DFT results

[PET-MAD-S 1.6 (machine-learned potential)] HfO8Ta2Zr in Pm: unit cell volume = 132.7 Å³, number of formula units Z = 1, volume per atom = 11.06 Å³
[rVV10] TiV3O8 in P2/m: unit cell volume = 123.0 Å³, number of formula units Z = 1
[r2SCAN meta-GGA] NdMnReO6 in P21: unit cell volume (Z = 2) = 234.0 Å³, volume per atom = 13.00 Å³
[HSE06 hybrid DFT] PbTa2O6 in P4/m: unit cell volume = 628.2 Å³, number of atoms in the cell = 45
[r2SCAN meta-GGA] magnesium metaborate (MgB2O4) in I-4: unit cell volume = 115.5 Å³, number of formula units Z = 2, volume per atom = 8.250 Å³
[DFT (PBEsol)] cubic lanthanum aluminate: unit cell volume = 53.63 Å³, number of atoms in the cell = 5, volume per atom = 10.73 Å³
[DFT-LDA] Mg2Cd2SeTe3 in Pmmm: unit cell volume = 200.7 Å³, number of formula units Z = 1
[r2SCAN+rVV10] 2H-AgCoO2 in P63/mmc: unit cell volume (8 atoms) = 86.00 Å³, volume per atom = 10.75 Å³
[r2SCAN+rVV10] Pd2Te in P6_3/mmc: unit cell volume = 115.4 Å³, number of atoms in the cell = 6
[r2SCAN meta-GGA] MgLaAg2Zn2 in P-3m1: unit cell volume = 125.5 Å³, number of atoms in the cell = 6, volume per atom = 20.92 Å³
[r2SCAN meta-GGA] GeSi7 in I2_13: unit cell volume = 1306 Å³, number of formula units Z = 8, volume per atom = 20.41 Å³
[r2SCAN meta-GGA] CuTi32N28 in R32: unit cell volume (hexagonal axes) = 1852 Å³, number of atoms in the cell = 183
[GAM] CdHg3In4La4Mg4 in P-43m: unit cell volume = 441.8 Å³, number of formula units Z = 1
[PET-OMAD-S (machine-learned potential)] As2Ga3Sb in I-4m2: unit cell volume (Z = 2) = 294.8 Å³
[r2SCAN+rVV10] FeMnSe3Sn in P2_1/m: unit cell volume = 1344 Å³, number of atoms in the cell = 60
[r2SCAN+rVV10] Cl6HgRb2Zr in R-3: unit cell volume (hexagonal axes, Z = 3) = 959.7 Å³, volume per atom = 31.99 Å³
[r2SCAN meta-GGA] AgCu5 in P4/mmm: unit cell volume (Z = 1) = 74.74 Å³
[r2SCAN meta-GGA] B2C2Mg in Pnnm: unit cell volume = 92.00 Å³, number of atoms in the cell = 10, volume per atom = 9.200 Å³
[r2SCAN+D3(BJ)] Ag4AsSb3Se8 in R-3m: unit cell volume (hexagonal axes, Z = 3) = 1092 Å³
[r2SCAN meta-GGA] Ni6TiW in Pmm2: unit cell volume (Z = 1) = 91.92 Å³
[r2SCAN+rVV10] Cr2SnBi4 in P3m1: unit cell volume = 192.2 Å³, number of atoms in the cell = 7
[HSE06 hybrid DFT] Na3LiB4C4 in P-6m2: unit cell volume = 109.1 Å³, number of formula units Z = 1, volume per atom = 9.090 Å³
[DFT (PBEsol)] NRuTa2 in P-6m2: unit cell volume = 53.16 Å³, number of atoms in the cell = 4
[DFT (PBE)] germanium dioxide (GeO2) in R32: unit cell volume (hexagonal axes, Z = 9) = 524.2 Å³